Calculated properties

HSE06+BSE predicts that Rb2PbF2Cl2 in I4/mmm has a binding energy of the lowest Q = 0 exciton of 0.760 eV, an energy of the lowest optically active exciton of 3.740 eV and a 589 nm refractive index with excitonic contributions included of 1.890.
r²SCAN+U predicts that trigonal Ca2MnO3 in P-3m1 has a compression modulus of 129 GPa.
r²SCAN+rVV10 predicts that amorphous 53.5Al2O3·21.9La2O3·24.6ZrO2 (remark: a learned potential made the glass; this method failed its lab check; its conductivities tend to be low) has an AF thermal conductivity at 100 K of 0.409 W/m-K, an AF thermal conductivity at 150 K of 0.600 W/m-K, an AF thermal conductivity at 200 K of 0.744 W/m-K, an AF thermal conductivity at 250 K of 0.849 W/m-K, an AF thermal conductivity at 400 K of 1.02 W/m-K and an AF thermal conductivity at 500 K of 1.08 W/m-K.
r²SCAN shifted to the HSE06 gap gives monoclinic K2Li2HfSe4 in C2/m a refractive index along the c axis at 589 nm of 2.46, an index of refraction for 589 nm light polarized perpendicular to the bc-plane of 2.56 and a RI at 589 nm (along b) of 2.95.
r²SCAN+U gives triclinic Fe3Mo5O12 in P1 a compression modulus of 200 GPa.
r²SCAN+rVV10 gives monoclinic CH5ClNO3PZn in P21/c a hole effective mass along a of 3.8 m₀ and an effective mass of holes along c* of 33 m₀.
r²SCAN predicts that In in place of Si at the interface of NiSi2(111) on Si(111), type B (1.95×10¹⁴ per cm²) (remark: an idealized interface; this method failed its lab check) has an E_rel (replacing Si, NiSi2 atomic layer 3, ref. main interface site) of 0.59 eV and a relative energy (Si site in bulk-like NiSi2 vs. main interface site) of 0.10 eV.
r²SCAN+U gives tetragonal Rb2NiF4 in I4/mmm (at 300 K) a third-order force as a percentage of the second-order force for classical thermal displacements of 27, a % of heat-carrying phonon scattering from 4ph processes of 9 and a percentage of lattice thermal conductivity from wave-like tunnelling of 7.
r²SCAN predicts that MoMn4Al in F-43m has a volume dependence of the magnetic moment, ∂ln m/∂ln V of 2.33 and a bulk modulus of 91.7 GPa.
r²SCAN predicts that cubic Fe3Ni20B6 in Fm-3m has a largest atomic magnetic moment of 3.38 μ_B, a magnetisation μ_0M of 0.61 T, a Fermi-level spin polarization magnitude of 16 % and an energy advantage of parallel spin alignment over the best alternative arrangement of 17 meV per magnetic atom.
r²SCAN gives tetragonal Cu2GeSiAs4 in I-4 a ρλ figure of merit along the worst transport axis of 18.7 ×10⁻¹⁶ Ω m².
r²SCAN+U predicts that BaVO3 in C2221 has a magnetic moment of 0.2 μB/atom.
r²SCAN+U gives tetragonal CuBe3O4 in I-42m a volume per atom of 8 Å³ per atom.
B3LYP gives trigonal Cr2N in P-31m (remark: in its own antiferromagnetic order) a magnetic moment of 0.0 μB/atom.
r²SCAN gives cubic MgCu3 in Pm-3m a reflectance at 450 nm of 50 %, a reflectance at 550 nm of 60 %, a reflectance at 633 nm of 87 % and a reflectance at 650 nm of 89 %.
r²SCAN+SOC gives electron carriers in tetragonal SrPdF4 in I4/mcm a Seebeck coefficient S at T = 600 K and doping concentration 1e+18 cm⁻³ of -753 uV/K, a Seebeck coefficient S at T = 600 K and doping concentration 1e+19 cm⁻³ of -555 uV/K, a Seebeck coefficient S at T = 600 K and doping concentration 1e+20 cm⁻³ of -358 uV/K and a Seebeck coefficient S at T = 600 K and doping concentration 1e+21 cm⁻³ of -171 uV/K.
r²SCAN+rVV10 gives CH3O7PrS in P43 a NN H–O separation of 0.97 Å, a NN H–C separation of 1.10 Å, a NN C–O separation of 1.26 Å, a NN S–O separation of 1.47 Å and a NN Pr–O separation of 2.39 Å.
PET-MAD-S 1.6 (machine-learned potential) predicts that triclinic Zn2Si2AsP2Sb in P1 (remark: without LO-TO splitting) has a top zone-centre optical mode of 449 cm^-1.
HSE predicts that monoclinic BiMgSe2I in C2/m has a calculated E_g of 2.4 eV.
r²SCAN predicts that orthorhombic InGa2BAs4 in Pmm2 has a hole effective mass (harmonic mean over directions) of 0.107 m₀.
PET-OMAD-S (machine-learned potential) gives cubic LiZnPtSn in F-43m a volume per atom of 16 Å³ per atom.
r²SCAN gives tetragonal SrAg3Ga in I4mm a PDOS(E_F) of strontium 4d orbitals per eV per atom of Sr of 0.49, a PDOS(E_F) of silver 4d orbitals per eV per atom of Ag of 0.053, a PDOS(E_F) of gallium 4s orbitals per eV per atom of Ga of 0.069 and a PDOS(E_F) of gallium 4p orbitals per eV per atom of Ga of 0.90.
r²SCAN predicts that SrCoSb2S5 in C2/c has a magnetic moment of 0.0 μB/atom.
r²SCAN gives rhombohedral Sc4Ru3Al in R-3m an unscreened free-carrier plasma energy ħω_p of 3.62 eV, a ħω of the lowest plasmon of 13.06 eV, a localised surface plasmon Q factor (−ε_1/ε_2) for 633 nm light of 0.08, an absorptance averaged over the solar spectrum in the opaque limit of 43 %, a T_vis of a 10 nm film of 32 % and a width of the energy range where the principal components of Re ε differ in sign of 0.00 eV.